compound, symmetry, functional, Wannier–Mott exciton Rydberg energy Ry* [eV], Wannier-Mott exciton radius [Å]
yttrium oxyiodide, "P4/nmm, No. 129", the Wannier-Mott model (on r2SCAN's masses and permittivity), 0.186, 8.6
ScRhO3, R3c, the Wannier-Mott model (on r2SCAN's masses and permittivity), 0.325, 2.6
diboron trisulfide, "P1, No. 1", the Wannier-Mott model (on r2SCAN's masses and permittivity), 0.491, 3.7